Calculated properties

Task: estimate the vdW-DF3-opt1 result for Cu4MgCd3Bi4 [P-43m].
Answer: cell volume (12 atoms) 263.2 Å³ and volume per atom 21.93 Å³

Task: estimate the EAM (force field) result for CoAg4Cu3 [P3m1].
Answer: unit cell volume (8 atoms) 117.9 Å³

Q: What does DFT-r2SCAN give for LaBO3 [R3m]?
A: The unit cell volume (hexagonal axes, 15 atoms) is 183.3 Å³.

Task: estimate the MACE-MPA-0 (machine-learned potential) result for the Rh-Pd-Zn-Ga compound RhPdZnGa [F$\bar{4}$3m, No. 216].
Answer: cell volume V (Z = 4) 226.8 Å³

Q: What does DFT-PBEsol give for the Ti-Ni-Cu-Al compound Ti$_{2}$Ni$_{2}$CuAl$_{5}$ [P4/mbm, No. 127]?
A: The conventional cell volume (Z = 2) is 281.7 Å³.

Task: estimate the DFT-r2SCAN result for CsKPb$_{2}$O$_{3}$ (cesium potassium lead oxide) [C2, No. 5].
Answer: unit cell volume 692.8 Å³, number of formula units Z 4 and volume per atom 24.74 Å³

Task: estimate the DFT-r2SCAN result for HfTa2O7 [Pnma].
Answer: cell volume 490.8 Å³, number of atoms in the cell 40 and volume per atom 12.27 Å³

Task: estimate the DFT (LDA) result for Zr$_{4}$InB$_{2}$Se [P$\bar{6}$m2, No. 187].
Answer: cell volume V (8 atoms) 142.2 Å³

Q: What does DFT-r2SCAN give for Ba3Cu2Sn4 [C2/m]?
A: The conventional cell volume is 576.0 Å³ and the number of formula units Z is 2.

Task: estimate the DFT-r2SCAN result for the Co-Ga compound CoGa$_{3}$ [Pnma, No. 62].
Answer: unit-cell volume 229.3 Å³ and number of formula units Z 4

Q: What does PET-OMAD-S (machine-learned potential) give for zinc-blende BeS [F-43m]?
A: The unit cell volume (8 atoms) is 113.4 Å³.

Task: estimate the DFT-PBE result for In2AlP3 [P3m1].
Answer: unit cell volume (Z = 2) 293.5 Å³ and volume per atom 24.46 Å³